First-principles data

crystal  symmetry  system  method  result
orthorhombic Ba₃Au₄Sb₄  Immm  -  r²SCAN+rVV10  density of states at the Fermi level with spin-orbit coupling 0.30 per eV per atom
orthorhombic K₂TiO₃ (potassium metatitanate)  Cmcm  Cr-on-Ti substitution (Cr(Ti))  r²SCAN with HSE06 band edges  (2+/+) level relative to the valence band maximum 0.52 eV; (2+/+) level's depth below the conduction band minimum 4.67 eV; (+/0) level relative to the valence band maximum 2.57 eV; (+/0) level's depth below the conduction band minimum 2.62 eV; (0/−) level relative to the valence band maximum 3.99 eV; (0/−) level's depth below the conduction band minimum 1.20 eV
antiperovskite MgCo₃C  -  -  DFT (r2SCAN)  EFG Vzz (Mg) 0.15 ×10²¹ V/m²; asymmetry parameter η of the Mg EFG tensor 0.00; unsigned quadrupole coupling constant (QCC) of Mg 0.723 MHz; Mg NQR frequency ν_NQR (highest line) 0.217 MHz; EFG Vzz (Co) -4.14 ×10²¹ V/m²; asymmetry parameter η of the Co EFG tensor 0.77
monoclinic Y₄ZnSe₂S  P2/m  -  DFT (r2SCAN)  B0 75 GPa
hexagonal Ce₃MnGaS₇  P6₃  at a temperature of 300 K  DFT (r2SCAN)  lattice thermal conductivity κL 1.8 W m⁻¹ K⁻¹; isotopically pure lattice thermal conductivity 1.8 W m⁻¹ K⁻¹; phonon thermal conductivity for a grain size of 100 nm 1.2 W m⁻¹ K⁻¹; lattice thermal diffusivity αL 1.0 mm²/s; CV per unit volume 1.70 MJ/(m³ K); heat-capacity-weighted mean anharmonic linewidth relative to frequency (%) 2.7
HgInAsSe  R3m  Mg on In's site, in the growth that favours it most  r²SCAN+rVV10 with HSE06 band edges  E_form (EF at midgap) 1.66 eV
RbLaO₂(0001) [R3̄m]/MoSe₂(0001) [P6₃/mmc] junction  -  -  r²SCAN+rVV10  W_sep 0.256 J m⁻²; minimum interfacial distance 3.46 Å; interface dipole barrier -2.49 eV
orthorhombic PtOF₂  Pca2₁  (010) surface plane, F termination above F and Pt, from the bulk band edges  hybrid DFT (HSE06)  surface ionization potential (IP) 10.5 eV